Formula	Functional	Remark	Phonon contribution to the entropy at 300 K [k_B per atom]	Zero point energy E<sub>ZP</sub> [meV atom⁻¹]
amorphous Ge–Se (24 at.% Ge and 76 at.% Se)	r²SCAN+rVV10	a learned potential made the glass	4.91	28.0
amorphous Ge–Sb–Se (38 at.% Ge, 25 at.% Sb and 37 at.% Se)	r²SCAN+rVV10	a learned potential made the glass	4.98	25.0
amorphous Ga–Se (21 at.% Ga and 79 at.% Se)	r²SCAN+rVV10	a learned potential made the glass	4.97	26.3
amorphous ZrLaSiTiO<sub>x</sub> (Zr:La:Si:Ti = 36:26:26:12)	r²SCAN+rVV10	a learned potential made the glass	2.29	74.7
amorphous Si-Al-O-N (cation ratio Si:Al = 73:27, N/(N+O) = 0.2)	r²SCAN+rVV10	a learned potential made the glass	1.54	103
amorphous tantalum tungsten oxide (W/(Ta+W) = 0.15)	r²SCAN+rVV10	a learned potential made the glass	2.50	72.0
amorphous Ge–As–Te–Se (44 at.% Ge, 8 at.% As, 24 at.% Te and 24 at.% Se)	r²SCAN+rVV10	a learned potential made the glass	5.05	24.6